Computed values

Calculations on Mn1 O3 Si1 [C2/c, no. 15] with DFT (r2SCAN) yield a largest atomic moment of 4.19 μB, a magnetisation of 0.00 T and a lead of parallel spins over the best other order of -28 meV per magnetic atom.